DFT results

monoclinic Hf3Mn8Sc (space group Cm)
functional: r²SCAN
shear modulus of elasticity: 80.5 GPa
tensile modulus: 180 GPa
lateral contraction ratio ν: 0.12
mass density: 8.78 g/cm³
bulk modulus (K): 78.1 GPa
universal anisotropy index (5G_V/G_R + K_V/K_R − 6): 0.09